Computed values

formula	space group	functional	result
LiLuHfTaO5N	P21, #4	r2SCAN	unit-cell volume (20 atoms) 247.6 Å³; volume per atom 12.38 Å³
Al5P3Sb2	R3m	r2SCAN+D4	unit-cell volume (hexagonal axes) 708.9 Å³; number of formula units Z 3